DFT results

When monoclinic CrMn<sub>3</sub>P<sub>4</sub> (Pm) is calculated with PBE, the cell volume is 96.88 Å³ and the number of formula units Z is 1.
When Sn2BiTaO6 (Pmm2) is calculated with r2SCAN+rVV10, the cell volume is 160.3 Å³, the number of atoms in the cell is 10 and the volume per atom is 16.03 Å³.
We ran r²SCAN on tetragonal Mg<sub>3</sub>Ni<sub>2</sub> (P4<sub>2</sub>/mnm) and found that its cell volume is 315.0 Å³ and its number of formula units Z is 4.
We ran r²SCAN on Mg2SiO4 (Imma) and found that its cell volume is 268.8 Å³ and its number of atoms in the cell is 28.